r2SCAN run on monoclinic La8NiAg2 [C2/m] finished: conventional cell volume (Z = 2) = 668.6 Å³
r2SCAN run on cubic MoSBr [F-43m] finished: conventional cell volume (Z = 16) = 1008 Å³
PBE run on tetragonal NaEuZn2 [P4/mmm] finished: conventional cell volume = 99.87 Å³, number of formula units Z = 1
PBEsol run on rhombohedral Y2InC [R-3m] finished: conventional cell volume (hexagonal axes, 12 atoms) = 264.8 Å³
r2SCAN run on tetragonal Y4Rh [I41/amd] finished: conventional cell volume (Z = 4) = 599.2 Å³
r2SCAN run on hexagonal Cu3CdZnIn [P63mc] finished: conventional cell volume = 177.7 Å³, number of atoms in the cell = 12
PBEsol run on trigonal MgCd3Cu2O6 [P3m1] finished: conventional cell volume = 161.3 Å³, number of formula units Z = 1
rVV10 run on cubic AuCu2Co [F-43m] finished: conventional cell volume (16 atoms) = 220.1 Å³
MACE-MPA-0 (machine-learned potential) run on monoclinic Y2CuS [P21/m] finished: conventional cell volume = 174.5 Å³, number of formula units Z = 2
r2SCAN+U run on orthorhombic Mg2HfV2O6 [Pnma] finished: conventional cell volume (44 atoms) = 472.6 Å³
PBEsol run on monoclinic La4Se3SCl4 [Pm] finished: conventional cell volume (Z = 1) = 287.2 Å³
vdW-DF-C09 run on KScO2 [R-3m] finished: conventional cell volume (hexagonal axes, 12 atoms) = 161.4 Å³, volume per atom = 13.45 Å³
PBE run on tetragonal FeNi2Pt [I-4m2] finished: conventional cell volume (8 atoms) = 99.76 Å³, volume per atom = 12.47 Å³
PBEsol run on GaN (gallium mononitride) finished: conventional cell volume (Z = 2) = 45.44 Å³
SevenNet-0 (machine-learned potential) run on tetragonal Zn4Bi2S [P4/mmm] finished: conventional cell volume = 177.1 Å³, number of formula units Z = 1
LDA run on orthorhombic TaW3Nb2 [Cmm2] finished: conventional cell volume (12 atoms) = 194.5 Å³
r2SCAN+rVV10 run on triclinic Cs6Pd5Se12 [P-1] finished: conventional cell volume (23 atoms) = 742.2 Å³
PBEsol run on orthorhombic MoIrSi [Pnma] finished: conventional cell volume = 167.5 Å³, number of formula units Z = 4
r2SCAN run on Ta6Co7 [R-3m] finished: conventional cell volume (hexagonal axes) = 522.9 Å³, number of formula units Z = 3
WC run on tetragonal MgHg2WN4 [I-42m] finished: conventional cell volume = 238.9 Å³, number of atoms in the cell = 16
PBE run on ThCr2Si2-type LaCo2P2 [I4/mmm] finished: conventional cell volume = 160.2 Å³, number of formula units Z = 2, volume per atom = 16.02 Å³
MACE-MPA-0 (machine-learned potential) run on tetragonal VCu [P4/mmm] finished: conventional cell volume (2 atoms) = 25.49 Å³
MS-PBEl run on HfHgGa2 [P4/mmm] finished: conventional cell volume = 72.04 Å³, number of formula units Z = 1, volume per atom = 18.01 Å³
SCAN+rVV10 run on LuVN2 [P63/mmc] finished: conventional cell volume = 84.04 Å³, number of formula units Z = 2, volume per atom = 10.51 Å³